DFT results

| crystal | space group | case | functional | result |
|---|---|---|---|---|
| CsHS$_2$O$_7$ | P-1 | free carriers (electrons) | r²SCAN with spin–orbit coupling | Seebeck coefficient at 600 K (doping 1e+18 per cm³) -515 μV/K; Seebeck coefficient at 600 K (doping 1e+19 per cm³) -319 μV/K; Seebeck coefficient at 600 K (doping 1e+20 per cm³) -141 μV/K |
| Ca4NiO6 | R-3c | electrons | r²SCAN+U with spin–orbit coupling | Seebeck coefficient at 600 K (doping 1e+18 per cm³) -793 μV/K; Seebeck coefficient at 600 K (doping 1e+19 per cm³) -595 μV/K; Seebeck coefficient at 600 K (doping 1e+20 per cm³) -398 μV/K; Seebeck coefficient at 600 K (doping 1e+21 per cm³) -206 μV/K |
| rubidium peroxide | Immm | free carriers (electrons) | HSE06 with spin–orbit coupling | Seebeck coefficient at 600 K (doping 1e+18 per cm³) -600 μV/K; Seebeck coefficient at 600 K (doping 1e+19 per cm³) -402 μV/K; Seebeck coefficient at 600 K (doping 1e+20 per cm³) -211 μV/K; Seebeck coefficient at 600 K (doping 1e+21 per cm³) -60 μV/K |
| BaCaTe$_2$ | R-3m | free holes | r²SCAN with spin–orbit coupling | Seebeck coefficient at 600 K (doping 1e+18 per cm³) 549 μV/K; Seebeck coefficient at 600 K (doping 1e+19 per cm³) 354 μV/K; Seebeck coefficient at 600 K (doping 1e+20 per cm³) 177 μV/K; Seebeck coefficient at 600 K (doping 1e+21 per cm³) 60 μV/K |